Simulation summary

- Al2SrGe2 (space group P-3m1): PBEsol unit-cell volume (5 atoms) 113.4 Å³
- Rb2HfBr6 (space group I4/m): PBEsol volume of the conventional unit cell (18 atoms) 597.8 Å³
- SnCuPdSc (space group F-43m): r²SCAN volume of the conventional unit cell (Z = 4) 270.2 Å³
- Zn6Ni8Te (space group P4/mmm): r²SCAN volume of the conventional unit cell (Z = 1) 186.9 Å³